Computed values

Crystal, Space group, Theory, Remark, Result
HfNi₄S₄, I4̄2m, MS0, -, density of states within about 0.2 eV of the Fermi energy 0.849 states/eV per atom
C₂₄H₂₄MnN₆O₄, P1̄, r2SCAN+rVV10, -, average partial charge on nitrogen by Bader partitioning -0.98 e; average partial charge on hydrogen by Bader partitioning 0.06 e; average partial charge on manganese by Bader partitioning 1.60 e; average partial charge on carbon by Bader partitioning 0.33 e; average partial charge on oxygen by Bader partitioning -1.29 e
C₂FeLaMn, I4̄m2, r2SCAN+SOC, -, orbital magnetic moment of iron with spins along the a axis 0.035 μ_B
Ag2SbSiTe4, Fmm2, r2SCAN+rVV10, -, elastic shear modulus 13.1 GPa; Young's modulus 35.3 GPa; Poisson coefficient 0.35; crystallographic density Dx 5.75 g/cm³; bulk modulus (K) 33.5 GPa; elastic anisotropy index Aᵁ 1.4
Ga₂In₄Sr, Cmmm, r²SCAN, -, density of electronic states at εF 0.47 per eV per atom
Sb₃Si₃Zr₁₀, P6̄2m, r²SCAN, -, Bader volume averaged over Zr sites 17.2 Å^3; Bader volume averaged over Si sites 25.3 Å^3; Bader volume averaged over Sb sites 28.5 Å^3
"glassy Se-Ge-Sb (22 at.% Ge and 12 at.% Sb, balance Se)", -, r2SCAN+rVV10, a learned potential made the glass, dens. 4.458 g/cm³; Young's modulus 15.206 GPa; mean coordination 2.577; average bond distance 2.450 Å; formation energy -0.203 eV per atom
Cu₂PtTi, P2₁/m, r²SCAN, -, formation energy from the elements -0.5 eV per atom
Ta₅Ti₂, R3̄m, MACE-MPA-0 (machine-learned potential), -, elastic stiffness coefficient c44 19.64 GPa; Poisson's ratio (Hill) 0.422; longitudinal acoustic velocity (polycrystalline average) 3.774 km/s; vt (polycrystal) 1.385 km/s; Debye temperature from elastic constants 179.1 K
CeCsN₄Re, P2₁/m, r²SCAN, -, energy above hull (E_hull) 59 meV atom⁻¹; cohesive energy (E_coh) 5.27 eV per atom; crystallographic density Dx 5.86 g/cm³; E_form (SOC) -0.784 eV per atom
AcK₂O₄Sr, P2/m, HSE06, -, "calculated smallest direct band-gap energy Eg,dir 0.76 eV"
AuF₆LiNa, P3̄1c, PBEsol, "doubtful: the average over energy may be far from the value at the Fermi level itself, and can even change the other way", density of states within about 0.4 eV of the Fermi energy 0.611 states/eV per atom
Ba₃O₉Sc₄, P6₃/m, HSE06, -, magnetic moment 0.0 μ_B/atom
Al₂O₉Sr₃W, P3̄m1, r²SCAN, -, bulk modulus K 176 GPa
Au₃Pd₂Y₃, P4/mmm, r2SCAN+rVV10, -, mean atomic volume 20 A^3/atom
Au₂In₂Ni₃, R3̄m, r²SCAN, -, real part ε1 of the complex permittivity for 633 nm light -5.5; Im(ε) at 633 nm 12